Simulation summary

1. cubic InMnPd2 [#225], external pressure of 10 GPa: DFT-PBEsol average DOS within approximately ±0.2 eV of the Fermi level 0.465 states/eV per atom, avg. Fermi velocity vF 6.790 10⁵ m/s, spin polarization near the Fermi level -22.82 %, maximum atom-resolved spin moment 3.752 μB; vs experimental value: InMnPd2 (cubic, Fm-3m) at ambient pressure: ordered moment = 4.3 μB (for Mn, 4.2 K)